{"formula": "tetragonal Cd2OS", "sg": "I-42d, #122", "xc": "HSE06 with spin-orbit coupling", "HSE06 direct–fundamental gap difference including SOC [eV]": 0.00, "SOC-induced band gap narrowing (HSE06) [eV]": 0.00}